Simulation summary

With r2SCAN, we obtain for a random alloy of LaCu0.75Al0.25O3 (R-3c) a heat of mixing of 17.5 meV per atom, a solid-solution interaction parameter W of 0.466 eV per shared site, a net spin magnetic moment per atom of 0.00 Bohr magnetons per atom, a crystallographic density Dx of 7.05 g/cm³ and a unit-cell volume increase over the Vegard value of 0.3 %.
Calculations on a random alloy of CaAg0.5Pt0.5Sb (Pnma) with r2SCAN yield a heat of mixing of 44.1 meV per atom, a solid-solution interaction parameter W of 0.529 eV per shared site, a crystallographic density Dx of 7.34 g/cm³ and a unit-cell volume increase over the Vegard value of 0.0 %.
With r2SCAN, we obtain for a random alloy of V0.5Ta0.5B (Cmcm) a heat of mixing of 51.1 meV per atom, a solid-solution interaction parameter W of 0.409 eV per shared site, a crystallographic density Dx of 10.32 g/cm³ and a unit-cell volume increase over the Vegard value of 1.4 %.
With r2SCAN+U, we obtain for a random solid solution of BaMo0.7Sn0.3(PO4)2 (P-1, No. 2) a heat of mixing of 0.4 meV per atom, a solid-solution interaction parameter W of 0.021 eV per shared site, a crystallographic density Dx of 4.19 g/cm³ and a unit-cell volume increase over the Vegard value of 0.0 %.
With r2SCAN+rVV10, we obtain for a random solid solution of Zn0.104Mg0.896Se (P6_3mc, No. 186) a heat of mixing of 5.0 meV per atom, a solid-solution interaction parameter W of 0.108 eV per shared site, a crystallographic density Dx of 3.48 g/cm³ and a unit-cell volume increase over the Vegard value of 0.0 %.
Calculations on a random solid solution of Cu2MgSiSe2S2 (Pmn2_1, No. 31) with r2SCAN yield a heat of mixing of 7.6 meV per atom, a solid-solution interaction parameter W of 0.061 eV per shared site, a crystallographic density Dx of 4.12 g/cm³ and a unit-cell volume increase over the Vegard value of -0.1 %.
Calculations on a random solid solution of Cr0.267Ge0.733Te (R3m, No. 160) with r2SCAN+rVV10 yield a heat of mixing of 34.2 meV per atom, a solid-solution interaction parameter W of 0.349 eV per shared site, a net spin magnetic moment per atom of 0.53 Bohr magnetons per atom, a crystallographic density Dx of 6.36 g/cm³ and a unit-cell volume increase over the Vegard value of -2.4 %.
Calculations on a random solid solution of Y2Mo1.75Ti0.25O7 (I4_1/a, No. 88) with r2SCAN+U yield a heat of mixing of 2.7 meV per atom, a solid-solution interaction parameter W of 0.135 eV per shared site, a net spin magnetic moment per atom of 0.32 Bohr magnetons per atom, a crystallographic density Dx of 5.76 g/cm³ and a unit-cell volume increase over the Vegard value of 0.0 %.
Calculations on a random alloy of GeSe1.5S0.5 (Fdd2) with r2SCAN+rVV10 yield a heat of mixing of 2.7 meV per atom, a solid-solution interaction parameter W of 0.021 eV per shared site, a crystallographic density Dx of 4.07 g/cm³ and a unit-cell volume increase over the Vegard value of 0.0 %.